We ran r2SCAN meta-GGA on Ir2ReO6 (P42/mnm) and found that its unit cell volume is 194.2 Å³ and its number of formula units Z is 2. When GaAl3N3Sb (P3m1) is calculated with BEEF-vdW, the unit cell volume is 120.9 Å³ and the number of formula units Z is 1. We ran r2SCAN+rVV10 on MgIrAs2Se6 (C2/m) and found that its unit cell volume (40 atoms) is 946.0 Å³. When monoclinic Cu4CdMgSi2Se8 (Pm) is calculated with CHGNet 0.3.0 (machine-learned potential), the unit cell volume (16 atoms) is 366.0 Å³. We ran PBEsol+U on rock-salt ZnO (Fm-3m) and found that its unit cell volume is 77.21 Å³, its number of formula units Z is 4 and its volume per atom is 9.651 Å³. We ran r2SCAN+rVV10 on orthorhombic Cd2AsI (Pmn2_1) and found that its unit cell volume (Z = 2) is 264.3 Å³ and its volume per atom is 33.04 Å³. When trigonal WBaPO6 (P312) is calculated with MACE-MPA-0 (machine-learned potential), the unit cell volume is 129.2 Å³, the number of formula units Z is 1 and the volume per atom is 14.36 Å³. When triclinic K2Si3S7 (P1) is calculated with r2SCAN meta-GGA, the unit cell volume (12 atoms) is 313.4 Å³ and the volume per atom is 26.12 Å³. When Y8PdGa2 (C2/m) is calculated with r2SCAN meta-GGA, the unit cell volume (22 atoms) is 598.8 Å³. When orthorhombic Rh3Fe2MnZr6 (Cmmm) is calculated with MACE-MPA-0 (machine-learned potential), the unit cell volume (24 atoms) is 406.0 Å³ and the volume per atom is 16.92 Å³. When rhombohedral Pd8BrF15 (R3) is calculated with r2SCAN0, the unit cell volume (hexagonal axes, 72 atoms) is 943.9 Å³. When Sc2ON (Pmmn) is calculated with r2SCAN meta-GGA, the unit cell volume is 89.44 Å³, the number of formula units Z is 2 and the volume per atom is 11.18 Å³.